{"formula": "C10H7As3", "sg": "P-1", "xc": "rVV10", "remark": "without LO-TO splitting", "highest Γ-point phonon frequency [1/cm]": 3092}
{"formula": "glassy 76.1HfO2·8.7Ta2O5·15.2SiO2", "xc": "r2SCAN with HSE06's shift", "remark": "a learned potential made the glass", "calculated E_Tauc [eV]": 5.086, "real part of the refractive index at 633 nm": 2.016}
{"formula": "CaAuAs", "sg": "No. 194", "xc": "r2SCAN with spin–orbit coupling", "remark": "The undoped crystal's own electrons and holes change the coefficient by 10 μV/K or more up to 10²⁰ per cm³ at 300 K, up to 10²⁰ at 600 K and up to 10²⁰ at 900 K, and the second set's often at heavier doping and lower temperature too. Those values hang on the overlap, and on giving electrons and holes the same relaxation time. r2SCAN can close a real gap", "Seebeck coefficient along a at zero doping and T = 300 K [μV K⁻¹]": 30, "Seebeck coefficient along a at zero doping and T = 600 K [μV K⁻¹]": 17, "Seebeck coefficient along a at zero doping and T = 900 K [μV K⁻¹]": 5, "Seebeck coefficient Sc of the undoped material at room temperature [μV K⁻¹]": 14, "Seebeck coefficient Sc of the undoped material at 600 K [μV K⁻¹]": 25, "Seebeck coefficient Sc of the undoped material at 900 K [μV K⁻¹]": 14}
{"formula": "Zr2BP", "sg": "No. 63", "xc": "MS1", "ΔEf [eV per atom]": -0.92}
{"formula": "CsK2Au3", "sg": "No. 123", "xc": "PET-OMat-S (machine-learned potential)", "incompressibility [GPa]": 13}
{"formula": "AlCu", "sg": "No. 191", "case": "under uniaxial strain of +2.4% in the [1-100] direction, other dimensions fixed", "xc": "r2SCAN", "remark": "doubtful", "E_strain [meV per atom]": 5.003}
{"formula": "Ba2SmNbO6", "sg": "Fm-3m", "case": "(111) surface, ending in half a plane of Sm over Ba, from the bulk band edges", "xc": "r2SCAN", "remark": "4f levels left out", "CBM depth below vacuum [eV]": -0.33}
{"formula": "BaFeAsO", "sg": "No. 129", "xc": "r2SCAN", "average interband contribution to Im(ε) in the 800–2500 nm range": 7.5}
{"formula": "Ba6Au3O", "sg": "Cmc21", "xc": "r2SCAN", "distance between the nearest barium and oxygen atoms [Å]": 2.50, "distance between the nearest barium and gold atoms [Å]": 3.26}
{"formula": "monoclinic As2Se3", "sg": "P21/c", "xc": "r2SCAN+rVV10", "number of 4s electrons per arsenic atom in filled states": 1.8, "occupied As 4s band centre relative to the VBM [eV]": -10.29, "number of 4p electrons per arsenic atom in filled states": 2.9, "number of 4p electrons per selenium atom in filled states": 4.3, "occupied Se 4p band centre relative to the VBM [eV]": -2.50}
{"formula": "beta-PdZn", "sg": "No. 123", "xc": "r2SCAN", "phonon-limited resistivity at room temperature along the most conductive direction (r2SCAN) [uOhm cm]": 2.70, "maximum-to-minimum directional resistivity ratio from the r²SCAN functional": 1.85, "phonon-limited resistivity at 77 K from the Ziman formula (r2SCAN) [uOhm cm]": 0.71, "phonon-limited temperature coefficient of resistivity α (r2SCAN, 300 K) [% per K]": 0.352, "electron transport lifetime τtr at room temperature (Drude model, r2SCAN) [fs]": 22.8, "plasma energy ħω_p (r2SCAN) [eV]": 7.43}
{"formula": "amorphous Sn54Ga23In14Zn9 oxide", "xc": "r2SCAN+rVV10", "remark": "a learned potential made the glass; this method failed its lab check; its conductivities tend to be low", "vibrational thermal conductivity at 600 K in the Allen–Feldman model [W/(m K)]": 0.963}
{"formula": "Cu5PtNi2", "sg": "No. 139", "xc": "SevenNet-l3i5 (machine-learned potential)", "lowest Γ-point phonon frequency excluding acoustic modes (imaginary reported as negative) [1/cm]": 98.48}
{"formula": "LaV2Ir2", "sg": "No. 139", "xc": "r2SCAN", "ΔEf [eV per atom]": -0.60}
{"formula": "NaWF5", "sg": "No. 15", "xc": "r2SCAN+U", "me* [mₑ]": 32.00}
{"formula": "Ag5Au4Sn", "sg": "No. 2", "xc": "r2SCAN", "Fermi-level density of states [per eV per atom]": 0.28}
{"formula": "ordered Ga4.5In1.5N", "sg": "No. 164", "xc": "PBEsol", "ΔEf [eV per atom]": 0.14}
{"formula": "MgFe(CO3)2", "sg": "No. 2", "xc": "r2SCAN+U", "second-order elastic constant C24 [GPa]": 20.0, "second-order elastic constant C25 [GPa]": -1.6, "second-order elastic constant C26 [GPa]": 3.9, "second-order elastic constant C34 [GPa]": -2.1, "second-order elastic constant C35 [GPa]": -1.6, "second-order elastic constant C36 [GPa]": 1.3}
{"formula": "SnSTe", "sg": "No. 186", "xc": "r2SCAN+rVV10", "lowest Γ-point phonon frequency excluding acoustic modes (imaginary reported as negative) [1/cm]": 25.07}
{"formula": "marcasite-type osmium diantimonide", "xc": "PBE0", "calculated Eg (direct) [eV]": 2.10}
{"formula": "KNbOBr4", "sg": "C2", "xc": "r2SCAN+rVV10 shifted to the HSE06 gap", "n∞": 2.11, "electronic part of the relative permittivity (εel)": 4.46, "index of refraction n for 589 nm light": 2.28, "birefringence in the long-wavelength limit": 0.230, "double refraction for 589 nm light": 0.375, "Abbe number": 6.5}
{"formula": "Ca2V3O8", "sg": "C2/m", "case": "(31-1) surface, ending in 2 O over VO", "xc": "r2SCAN+U", "m_loc of the uppermost V sites [μ_B]": 0.71}
{"formula": "Ca2B6O11", "sg": "P21/c", "case": "Be on B's site, site 4e at 0.01 0.25 0.99", "xc": "r2SCAN with HSE06 band edges", "remark": "further charges may be stable", "zero-phonon line energy E_ZPL for capture of an electron by the defect with charge 0 [eV]": 5.32, "Franck–Condon shift for electron capture at charge 0 [eV]": 1.40, "mean phonon energy of the q → q − 1 electron-capture transition with q = 0 [meV]": 108, "lower bound on the Huang–Rhys factor S for electron capture in charge state 0": 13.0, "classical barrier for nonradiative electron capture in the 0 charge state [eV]": 2.75, "vertical emission energy for radiative electron capture by the 0 state [eV]": 3.92}
{"formula": "CaV4O8", "sg": "No. 12", "xc": "r2SCAN+U", "incompressibility [GPa]": 88}
{"formula": "wurtzite aluminum nitride", "case": "S-Ca pair (S(N)–Ca(Al))", "xc": "HSE06", "(2+/+) level relative to the valence band maximum [eV]": 0.18, "(2+/+) level's depth below the conduction band minimum [eV]": 5.42, "(+/0) level relative to the valence band maximum [eV]": 0.76, "(+/0) level's depth below the conduction band minimum [eV]": 4.84}
{"formula": "C15H10BrFO", "sg": "No. 2", "xc": "r2SCAN+rVV10", "atomic volume [Å3/atom]": 10.4}
{"formula": "ZrMo3", "sg": "No. 225", "case": "lattice fixed to that of TiMo3", "xc": "PET-OMat-S (machine-learned potential)", "G_VRH [GPa]": 80.68, "E_VRH [GPa]": 220.6, "C11 [GPa]": 421.8, "C12 [GPa]": 203.5, "C44 [GPa]": 65.78, "Hill-averaged Poisson ratio": 0.367}
{"formula": "Au10Zn6Ga", "sg": "No. 162", "xc": "r2SCAN", "bare intraband plasma frequency ħω_p [eV]": 6.65, "unscreened plasma energy (minimum over polarisation directions) [eV]": 6.52, "−Re(ε)/Im(ε) at a wavelength of 633 nm": 1.1, "total solar absorptance of an opaque surface [%]": 21, "VLT (10 nm film) [%]": 26, "bandwidth of hyperbolic dispersion [eV]": 0.00}
{"formula": "La2CuGe", "sg": "No. 11", "xc": "r2SCAN", "average volume of lanthanum atoms by Bader partitioning [Å3]": 26.3, "average volume of copper atoms by Bader partitioning [Å3]": 22.8, "average volume of germanium atoms by Bader partitioning [Å3]": 29.9}
{"formula": "LaAl2Si2", "sg": "No. 164", "xc": "r2SCAN", "shear modulus [GPa]": 43.2, "modulus of elasticity [GPa]": 109, "transverse contraction ratio": 0.26, "crystal density [g/cc]": 3.80, "inverse volume compressibility [GPa]": 76.9, "universal anisotropy": 0.60}
{"formula": "Zr2NiIr2CuAl2", "sg": "No. 115", "xc": "r2SCAN", "remark": "metallic, and in good metals electrons carry most of the heat", "K/μ": 3.50, "longitudinal acoustic velocity [km s⁻¹]": 5.04, "shear wave velocity [km s⁻¹]": 2.29, "vm [km s⁻¹]": 2.59, "Debye characteristic temperature [K]": 310, "minimum lattice thermal conductivity [W/(m K)]": 0.87}
{"formula": "CuZn(SeO3)2", "sg": "No. 14", "xc": "r2SCAN", "electron effective mass along the b axis [mₑ]": 5.3, "electron mass 7° off the ab-plane normal [mₑ]": 6.0, "effective mass mn* for electrons 7° away from the a axis [mₑ]": 12}